Simulation summary

1. KInO2 in R-3m: r2SCANh volume of the conventional unit cell (hexagonal axes) 172.1 Å³, number of formula units Z 3
2. Ba3RhIn in Pm, no. 6: r²SCAN volume of the conventional unit cell 403.6 Å³, number of formula units Z 2
3. rock-salt HfN: AM05 volume of the conventional unit cell 90.18 Å³, number of formula units Z 4, volume per atom 11.27 Å³
4. KCo2Al9 in P6/mmm: LDA volume of the conventional unit cell 201.3 Å³, number of formula units Z 1
5. inverse spinel MgFe2O4 in Imma, no. 74: revTPSS volume of the conventional unit cell (28 atoms) 294.3 Å³
6. CuSnSb2 in I-42d, no. 122: r²SCAN volume of the conventional unit cell (Z = 4) 472.5 Å³
7. BaYBi in I4/mmm, no. 139: r²SCAN volume of the conventional unit cell 455.0 Å³, number of atoms in the cell 12
8. In4GaP2Sb3 in Cm: LDA volume of the conventional unit cell 579.5 Å³, number of formula units Z 2
9. Ag3AuHg4Te4I4 in Pm, no. 6: GGA-PBEsol volume of the conventional unit cell 525.4 Å³, number of atoms in the cell 16
10. Ni3GaN in Pm-3m, no. 221: AM05 volume of the conventional unit cell 52.25 Å³, number of formula units Z 1
11. HfGeSi2O8 in Immm: PET-OMAD-S (machine-learned potential) volume of the conventional unit cell (Z = 2) 225.8 Å³, volume per atom 9.408 Å³
12. Y4Li4Se3STe4 in Pm, no. 6: PET-MAD-S 1.6 (machine-learned potential) volume of the conventional unit cell 420.9 Å³, number of formula units Z 1
13. Fe4Se3Te in Pmm2: GGA-PBEsol volume of the conventional unit cell (8 atoms) 122.9 Å³, volume per atom 15.36 Å³
14. Y5CuS4 in C2/m, no. 12: r²SCAN volume of the conventional unit cell 432.4 Å³, number of atoms in the cell 20
15. Cr in Im-3m: revPBE volume of the conventional unit cell 24.22 Å³, number of atoms in the cell 2, volume per atom 12.11 Å³
16. FeCo2Ni2 in R3m, no. 160: MACE-MPA-0 (machine-learned potential) volume of the conventional unit cell (hexagonal axes, Z = 3) 167.5 Å³